Computed values

| formula | space group | system | method | result |
|---|---|---|---|---|
| 3R-copper aluminum oxide | - | chlorine at the oxygen position (Cl_O), in the growth that favours it most | r2SCAN with HSE06 band edges | formation energy E_f of the defect with charge +1 for a Fermi level at the top of the valence band 2.94 eV; formation energy E_f of the defect with charge 0 for a Fermi level at the top of the valence band 6.30 eV |
| Nb3TeI7 | P3m1, no. 156 | tellurium-site vacancy (V_Te), in equilibrium with the phases into which the crystal would decompose | r2SCAN+rVV10 with HSE06 band edges | formation energy E_f of the defect with charge +1 for a Fermi level at the top of the valence band 2.11 eV; formation energy E_f of the defect with charge 0 for a Fermi level at the top of the valence band 2.47 eV; formation energy E_f of the defect with charge -1 for a Fermi level at the top of the valence band 3.54 eV |